Computed values

Compound & Symmetry & Functional & Result \\
\hline
SrCo$_{2}$Al$_{3}$ & No. 63 & r2SCAN & magnitude of the Co quadrupole coupling constant 15.3 MHz; maximum cobalt nuclear quadrupole resonance (NQR) frequency 3.29 MHz \\
Mg$_{2}$NbIr$_{2}$ & No. 65 & r2SCAN & magnitude of the Nb quadrupole coupling constant 3.72 MHz; maximum niobium nuclear quadrupole resonance (NQR) frequency 0.591 MHz \\
LiNiPdF$_{6}$ & No. 102 & r2SCAN+U & magnitude of the Ni quadrupole coupling constant 12.9 MHz; maximum nickel nuclear quadrupole resonance (NQR) frequency 7.07 MHz \\
KSrBe$_{2}$(BO$_{3}$)$_{2}$F & No. 176 & r2SCAN & magnitude of the O quadrupole coupling constant 4.03 MHz; maximum oxygen nuclear quadrupole resonance (NQR) frequency 1.07 MHz; EFG tensor eigenvalue V$_{zz}$ for F 9.40 ×10²¹ V/m²; EFG asymmetry parameter η at the F site 0.00 \\
BaSrSiSe$_{4}$ & No. 11 & r2SCAN+rVV10 & magnitude of the Sr quadrupole coupling constant 25.0 MHz; maximum strontium nuclear quadrupole resonance (NQR) frequency 3.92 MHz; EFG tensor eigenvalue V$_{zz}$ for Si 0.55 ×10²¹ V/m²; EFG asymmetry parameter η at the Si site 0.25 \\
C$_{2}$H$_{8}$ClN$_{5}$O & No. 2 & r2SCAN+rVV10 & magnitude of the Cl quadrupole coupling constant 3.18 MHz; maximum chlorine nuclear quadrupole resonance (NQR) frequency 1.60 MHz \\
Ba2CaPo3 & P-3m1 & r2SCAN+rVV10 & magnitude of the Ca quadrupole coupling constant 0.440 MHz; maximum calcium nuclear quadrupole resonance (NQR) frequency 0.094 MHz \\
AlZr$_{4}$N$_{2}$S & No. 187 & r2SCAN & magnitude of the N quadrupole coupling constant 0.039 MHz; maximum nitrogen nuclear quadrupole resonance (NQR) frequency 0.029 MHz; EFG tensor eigenvalue V$_{zz}$ for S 4.22 ×10²¹ V/m²; EFG asymmetry parameter η at the S site 0.00; magnitude of the S quadrupole coupling constant 7.09 MHz; maximum sulfur nuclear quadrupole resonance (NQR) frequency 3.54 MHz \\
Ba$_{2}$Cu$_{2}$Sn & No. 15 & r2SCAN & magnitude of the Cu quadrupole coupling constant 47.9 MHz; maximum copper nuclear quadrupole resonance (NQR) frequency 24.6 MHz; EFG tensor eigenvalue V$_{zz}$ for Sn 8.03 ×10²¹ V/m²; EFG asymmetry parameter η at the Sn site 0.31 \\
K2BaCr2O8 & R-3m & r2SCAN & magnitude of the Ba quadrupole coupling constant 113 MHz; maximum barium nuclear quadrupole resonance (NQR) frequency 56.6 MHz; EFG tensor eigenvalue V$_{zz}$ for Cr 0.37 ×10²¹ V/m²; EFG asymmetry parameter η at the Cr site 0.00; magnitude of the Cr quadrupole coupling constant 1.36 MHz; maximum chromium nuclear quadrupole resonance (NQR) frequency 0.678 MHz \\
ZrCoGe & No. 189 & r2SCAN & magnitude of the Co quadrupole coupling constant 15.5 MHz; maximum cobalt nuclear quadrupole resonance (NQR) frequency 3.30 MHz \\
ScZrFeSi$_{2}$ & No. 12 & r2SCAN & magnitude of the Zr quadrupole coupling constant 16.5 MHz; maximum zirconium nuclear quadrupole resonance (NQR) frequency 4.52 MHz; EFG tensor eigenvalue V$_{zz}$ for Fe -2.39 ×10²¹ V/m²; EFG asymmetry parameter η at the Fe site 0.81 \\
Ba2Sr2Pd3 & C2/m & r2SCAN & magnitude of the Sr quadrupole coupling constant 44.3 MHz; maximum strontium nuclear quadrupole resonance (NQR) frequency 6.92 MHz \\
C20H18Br4Cl2I2N2O2 & P-1 & r2SCAN+rVV10 & magnitude of the N quadrupole coupling constant 0.722 MHz; maximum nitrogen nuclear quadrupole resonance (NQR) frequency 0.651 MHz; EFG tensor eigenvalue V$_{zz}$ for I -7.77 ×10²¹ V/m²; EFG asymmetry parameter η at the I site 0.98; magnitude of the I quadrupole coupling constant 129 MHz; maximum iodine nuclear quadrupole resonance (NQR) frequency 34.3 MHz \\
Br8Cs3K4Rb & R-3m & r2SCAN+rVV10 & magnitude of the Rb quadrupole coupling constant 6.57 MHz; maximum rubidium nuclear quadrupole resonance (NQR) frequency 3.29 MHz \\
ScHf$_{4}$Zr$_{4}$ & No. 139 & r2SCAN & magnitude of the Hf quadrupole coupling constant 23.5 MHz; maximum hafnium nuclear quadrupole resonance (NQR) frequency 4.66 MHz; EFG tensor eigenvalue V$_{zz}$ for Zr -2.01 ×10²¹ V/m²; EFG asymmetry parameter η at the Zr site 0.55; magnitude of the Zr quadrupole coupling constant 8.57 MHz; maximum zirconium nuclear quadrupole resonance (NQR) frequency 2.44 MHz \\
PdCu2Ag & P4/mmm & r2SCAN & magnitude of the Cu quadrupole coupling constant 11.0 MHz; maximum copper nuclear quadrupole resonance (NQR) frequency 5.56 MHz; EFG tensor eigenvalue V$_{zz}$ for Ag 4.78 ×10²¹ V/m²; EFG asymmetry parameter η at the Ag site 0.00 \\
Ca$_{2}$MgSn$_{2}$ & No. 127 & r2SCAN & magnitude of the Mg quadrupole coupling constant 7.30 MHz; maximum magnesium nuclear quadrupole resonance (NQR) frequency 2.19 MHz; EFG tensor eigenvalue V$_{zz}$ for Sn -16.5 ×10²¹ V/m²; EFG asymmetry parameter η at the Sn site 0.52 \\
HfZrCuSi$_{4}$ & No. 63 & r2SCAN & magnitude of the Zr quadrupole coupling constant 3.09 MHz; maximum zirconium nuclear quadrupole resonance (NQR) frequency 0.928 MHz; EFG tensor eigenvalue V$_{zz}$ for Cu 1.26 ×10²¹ V/m²; EFG asymmetry parameter η at the Cu site 0.01; magnitude of the Cu quadrupole coupling constant 6.71 MHz; maximum copper nuclear quadrupole resonance (NQR) frequency 3.36 MHz \\
Au5Ge2Bi2 & C2/m & r2SCAN & magnitude of the Bi quadrupole coupling constant 166 MHz; maximum bismuth nuclear quadrupole resonance (NQR) frequency 25.8 MHz \\
HoMoO6Sr2 & No. 14 & r2SCAN+U & magnitude of the Mo quadrupole coupling constant 5.24 MHz; maximum molybdenum nuclear quadrupole resonance (NQR) frequency 1.55 MHz \\
Zr$_{2}$VB$_{6}$ & No. 191 & r2SCAN & magnitude of the V quadrupole coupling constant 0.896 MHz; maximum vanadium nuclear quadrupole resonance (NQR) frequency 0.192 MHz; EFG tensor eigenvalue V$_{zz}$ for B -0.52 ×10²¹ V/m²; EFG asymmetry parameter η at the B site 0.22; magnitude of the B quadrupole coupling constant 0.506 MHz; maximum boron nuclear quadrupole resonance (NQR) frequency 0.255 MHz \\
Zr2RuAl3 & P63/mmc & r2SCAN & magnitude of the Ru quadrupole coupling constant 46.6 MHz; maximum ruthenium nuclear quadrupole resonance (NQR) frequency 14.0 MHz; EFG tensor eigenvalue V$_{zz}$ for Al -1.93 ×10²¹ V/m²; EFG asymmetry parameter η at the Al site 0.16; magnitude of the Al quadrupole coupling constant 6.83 MHz; maximum aluminum nuclear quadrupole resonance (NQR) frequency 2.04 MHz \\
CuMg14NiO16 & Pmmm & r2SCAN+U & magnitude of the Ni quadrupole coupling constant 13.0 MHz; maximum nickel nuclear quadrupole resonance (NQR) frequency 6.56 MHz \\